First-principles data

1. MoCr₂C₂ (space group Pnma): DFT-PBE cell volume (Z = 4) 190.4 Å³
2. Nb2CrMnP2 (space group Pmn21): MACE-MPA-0 (machine-learned potential) unit cell volume (12 atoms) 159.2 Å³, volume per atom 13.27 Å³